r2SCAN shifted to the HSE06 gap run on trigonal SnAlO3 in P-31m finished: refractive index perpendicular to the c axis at 589 nm = 1.87, refractive index at 589 nm for light polarized along c = 2.08
r2SCAN shifted to the HSE06 gap run on tetragonal NaClF4 in I-4m2 finished: refractive index perpendicular to the c axis at 589 nm = 1.80, refractive index at 589 nm for light polarized along c = 1.31